Calculated properties

Within r2SCAN+rVV10, amorphous Sb31Ge29Te27Se13 (remark: a learned potential made the glass) is found to have a density ρ of 5.601 g/cm^3, a tensile modulus of 28.386 GPa, a mean coordination number (MCN) of 2.987, a mean bond distance of 2.709 Å and a formation energy per atom (E_form) of 0.027 eV atom⁻¹.